Simulation summary

1. YB₁₂ (Fm3̄m, No. 225): r2SCAN meta-GGA mean phonon frequency (Y) 180 cm-1, mean phonon frequency (B) 663 cm-1
2. MnPd₈ (I4/mmm, No. 139), ε_biax = -1.5% in the (110) plane: HSE12 density of states within about 0.2 eV of the Fermi level 0.373 states/eV per atom, spin polarisation near the Fermi level -57.94 %, largest spin moment on one atom 4.461 μB